Simulation summary

We ran r2SCAN meta-GGA on HgBaLiF6 (P312) and found that its volume is 16.4 Å3/atom.

We ran r2SCAN+rVV10 on C16H12FIO2S (P-1) and found that its volume is 11.0 Å3/atom.

We ran HSE06 hybrid DFT on ThCr2Si2-type Rh2SrAs2 (uniaxially strained by +3.6% along [001]) and found that its volume is 20.1 Å3/atom.

We ran r2SCAN meta-GGA on Ir2BaGeB (I4mm) and found that its volume is 19.6 Å3/atom.